Calculated properties

crystal  symmetry  system  functional  result
alpha-Al2O3  R-3c  Ge on Al's site next to Si on Al's site  PBE0  (2+/0) charge transition level above the VBM 5.49 eV; (0/2−) charge transition level above the VBM 7.05 eV
AlAu$_2$Zr$_3$  Fd-3m  -  r²SCAN  EFG tensor eigenvalue V$_{zz}$ for Zr -8.96 ×10²¹ V/m²; EFG asymmetry parameter η at the Zr site 0.54; Zr NQCC (absolute value) 38.1 MHz; highest pure quadrupole resonance frequency of zirconium 10.9 MHz; EFG tensor eigenvalue V$_{zz}$ for Al 0.60 ×10²¹ V/m²; EFG asymmetry parameter η at the Al site 0.00